Simulation summary

Compound; Symmetry; System; Functional; Remark; Result; expt.
Cd2BN2Cl; C2/c; -; DFT-PBEsol; -; "lowest zone-center optical phonon frequency (negative if imaginary) 34.83 cm-1; mean electronic dielectric constant ε_∞ 4.386; long-wavelength refractive index n_∞ averaged over polarisation directions 2.094"; -
A15 vanadium-gallium; -; -; DFT-PBEsol; -; "crystal density 6.938 g/cc; mean nearest-neighbour (NN) spacing 2.440 Å; unit-cell parameter a 4.740 Å; mean nearest-neighbour (NN) distance of gallium for a coordination number of 12 2.650 Å"; density = 6.64 g/cm³ (x-ray lattice parameters), a = 4.817 Å (A15)
C14H15FO3S; P-1; -; r2SCAN+rVV10 shifted to the HSE06 gap; -; "refractive index at 17° from [001] at a wavelength of 589 nm 1.60; refractive index for 589 nm light polarised at an angle of 16° to the a-axis 1.80; refractive index at 589 nm nearly normal to the ac plane 1.88"; -
F-43m ZnSe(110)/I-42d CuInS2(110) interface; -; -; r2SCAN+rVV10 with dielectric-dependent hybrid r2SCAN band edges; this method missed its lab check; ΔE_c (ZnSe relative to CuInS2) 0.88 eV; -
TaOsSb; -; (110) film, about 13 Å thick (on the ordered crystal's own axes), with P for the outermost Sb; HISS+SOC; -; work function φ 4.25 eV; -
NiV3(PO4)4; Pm; -; r2SCAN+U; -; "energy above hull (E_hull) 46 meV per atom; crystal density 3.63 g/cc"; -
Y4BiSeS2; P2/m; -; DFT (r2SCAN); -; maximum ρλ over the transport axes 39.9 ×10⁻¹⁶ Ω m²; -
Ag2InF5; Pnma; -; r2SCAN shifted to the HSE06 gap; -; "direct absorption onset at α = 1 μm⁻¹ 3.77 eV; calculated E_onset − E_g 0.97 eV; direct absorption onset at α = 10 μm⁻¹ 5.99 eV; optical absorption coefficient for vertical transitions at a wavelength of 589 nm 0.00 per μm; theoretical maximum power conversion efficiency of a 0.5 μm thick solar cell from direct absorption 1.1 %"; -